DFT results

Formula	Space group	Method	C11 [GPa]	C12 [GPa]	C13 [GPa]	C33 [GPa]	C44 [GPa]
N2SnTi3	P63/mmc, no. 194	r²SCAN	301	74.3	147	314	111